## Sn<sub>3</sub>Li (space group #139)
r2SCAN+rVV10 results
theoretical energy gap: 0.00 eV

## MgSn2O5 (space group Cmcm), interstitial O, in the growth that favours it most
r2SCAN with HSE06 band edges results
midgap formation energy: 2.59 eV

## auricupride (AuCu<sub>3</sub>)
rVV10 results
elastic stiffness constant C<sub>33</sub>: 169 GPa
elastic stiffness constant C<sub>44</sub>: 61.8 GPa
elastic stiffness constant C<sub>66</sub>: 61.8 GPa
observed: C44 = 66.3 GPa (single crystal)

## Sn<sub>4</sub>Co<sub>2</sub>Ag (space group #166)
PET-OMat-S (machine-learned potential) results
softest optical mode frequency at q = 0 (negative if unstable): 65.27 cm⁻¹

## β-Si<sub>3</sub>N<sub>4</sub>, substitutional Na on the Si site (Na<sub>Si</sub>), in the growth limit that most favours this defect
r2SCAN with HSE06 band edges results
midgap formation energy: 5.60 eV

## NiCo<sub>2</sub>Ge<sub>2</sub> (space group #160), uniaxial [11-20] strain of -1.6%
r2SCAN results
volume: 11.7 Å³/atom

## β-FeB, at T = 300 K
r2SCAN results
median mean free path Λ of thermal energy carriers: 65 nm
median speed of heat-carrying phonons: 3.7 km s⁻¹
median lifetime of heat-carrying phonons: 19 ps

## Mg6Se5S (space group C2/m)
r2SCAN results
one-dimensional r.m.s. amplitude of vibration of magnesium atoms at 0 K: 0.062 Å
one-dimensional r.m.s. amplitude of vibration of selenium atoms at 0 K: 0.042 Å
one-dimensional r.m.s. amplitude of vibration of sulfur atoms at 0 K: 0.053 Å